DFT results

Compound	Symmetry	Case	Theory	Remark	Computed lowest direct band-gap energy E_dir [eV]
Ge3Se4O2	No. 1	-	GW (G0W0@r2SCAN)	-	2.869
Ga4Al2P3As3	No. 115	+3% axial strain in the [100] direction	PBEsol+D3(BJ)	-	1.134
2H-CuAlO2	-	-	DSH	-	5.047
CaGa4O7	No. 15	[100], [010] shear strain component = +1.5%	r2SCAN	doubtful: the cell may not be fully relaxed	3.252